Formula & Space group & Theory & Result \\
\hline
PbSn$_{5}$Te$_{6}$ & C2/m & PET-MAD-S 1.6 (machine-learned potential) & conventional cell volume (24 atoms) 792.5 Å³ \\
Mg$_{2}$BeAs$_{2}$ & P3m1 & r2SCAN+rVV10 & conventional cell volume 96.10 Å³; number of formula units Z 1; volume per atom 19.22 Å³ \\
BeMg$_{3}$TeS$_{3}$ & R3m & r2SCAN+D4 & conventional cell volume (hexagonal axes, Z = 3) 538.4 Å³ \\
LuTiTaO$_{6}$ & P2$_{1}$ & DFT-PBE & conventional cell volume 213.5 Å³; number of atoms in the cell 18; volume per atom 11.86 Å³ \\